Calculated properties

With PET-OMat-S (machine-learned potential), we obtain for Al2Cu3Ge [No. 166] a volume of the conventional unit cell (hexagonal axes, Z = 3) of 256.5 Å³.
Calculations on MnFe14Ga [Cmmm] with r²SCAN yield a unit cell volume of 382.7 Å³ and a number of atoms in the cell of 32.
Calculations on YCdCu [No. 107] with r²SCAN yield a cell volume of 124.1 Å³, a number of atoms in the cell of 6 and a volume per atom of 20.68 Å³.
With r²SCAN, we obtain for Y2AgTe [Cmcm] a conventional cell volume (Z = 4) of 435.8 Å³.